[r2SCAN meta-GGA] C2CaFeMn (I-4m2, tetragonal): volume scaling exponent of the magnetic moment = -0.11, bulk modulus of elasticity = 118 GPa
[r2SCAN+rVV10] BaGeNa2Te4 (I-42m, tetragonal): ab-plane effective electron mass = 0.35 m_0, electron effective mass along c = 0.28 m_0
[r2SCAN meta-GGA] ordered Sn0.25Ge0.75 (Imm2, orthorhombic): volume per atom = 26 Å3/atom
[r2SCAN+rVV10] Br6Cl2HgNa6 (Fm-3m, cubic): distance to the convex hull = 15 meV atom⁻¹, atomization energy per atom = 2.90 eV per atom, mass per unit volume = 3.80 g/cm^3, spin-orbit-corrected formation energy per atom = -1.623 eV per atom
[r2SCAN meta-GGA] Y3Pd2Si4 (C2/m): spectral position of the reflectivity minimum = 440 nm, reflectance at the dip = 35 %
[r2SCAN meta-GGA] InAlOCl (Pmmn): E_f = -1.9 eV per atom
[r2SCAN+rVV10] Al6Sb4Te3 (Cc, monoclinic): mass per unit volume = 4.35 g/cm^3, energy relative to competing phases = 2 meV atom⁻¹, atomization energy per atom = 3.51 eV per atom
[r2SCAN meta-GGA] MgNi4In (F-43m): shortest Ni–Ni distance = 2.40 Å, distance between the nearest magnesium and nickel atoms = 2.82 Å, distance between the nearest nickel and indium atoms = 2.82 Å
[r2SCAN meta-GGA] Rh5Ti2V (Pbam, orthorhombic): bare conduction-electron plasma energy E_p = 2.95 eV, minimum unscreened plasma energy over polarizations = 2.77 eV, lowest plasmon frequency = 10.91 eV, solar absorptance of an opaque sample = 39 %, T_vis of a 10 nm film = 12 %, width of the hyperbolic region = 0.00 eV
[r2SCAN+SOC] Be2S3TeZn2 (Pm, monoclinic) (remark: doubtful): directional harmonic mean hole mass ⟨1/m_h*⟩⁻¹ = 0.389 m_0
[r2SCAN + SOC] ordered Hf0.5Ti0.5Se2 (P2/m, monoclinic) (remark: The undoped crystal's own electrons and holes change the coefficient by 10 μV/K or more up to 10¹⁹ per cm³ at 300 K, up to 10²⁰ at 600 K and up to 10²⁰ at 900 K, and the second set's often at heavier doping and lower temperature too. Those values hang on the overlap, and on giving electrons and holes the same relaxation time. r2SCAN can close a real gap. HSE06 gives these bands a gap of 0.27 eV): intrinsic S(300 K) along the σ_max axis = -13 μV/K, intrinsic S(600 K) along the σ_max axis = -23 μV/K, intrinsic S(900 K) along the σ_max axis = -26 μV/K, intrinsic S at room temperature along the principal axis with the second-largest σ = 35 μV/K, intrinsic S at T = 600 K along the principal axis with the second-largest σ = 31 μV/K, intrinsic S at T = 900 K along the principal axis with the second-largest σ = 23 μV/K
[BEEF-vdW] CaF6Rb2Zn (Fm-3m, cubic): volume per atom = 17 Å3/atom
[r2SCAN meta-GGA] MgGaF5 (P212121), at 300 K: phonon frequency below which 50% of the heat is carried = 62 1/cm, phonon frequency below which 90% of the heat is carried = 135 1/cm
[r2SCAN meta-GGA] FePdMnAl (I4mm, tetragonal), random solid solution: average first-neighbour Fe–Fe interatomic distance = 2.98 Å, mean nearest-neighbor Fe–Pd bond distance = 3.04 Å, mean nearest-neighbor Fe–Mn bond distance = 2.58 Å, mean nearest-neighbor Fe–Al bond distance = 2.60 Å, average first-neighbour Pd–Pd interatomic distance = 3.01 Å, mean nearest-neighbor Pd–Mn bond distance = 2.64 Å
[HSE06 hybrid DFT] Li2RaGeSe4 (I-42m), +0.8% biaxial strain in the (001) plane: calculated direct band gap = 2.412 eV, strain energy per atom = 0.687 meV atom⁻¹, ⟨σ_∥⟩ (tension positive) = 0.506 GPa
[r2SCAN meta-GGA] Ca2InMg3 (R-3m, rhombohedral): L* value = 87, CIELAB a* (+ red, − green) = 1, CIELAB b* (+ yellow, − blue) = 12, C* value in CIELAB color space = 12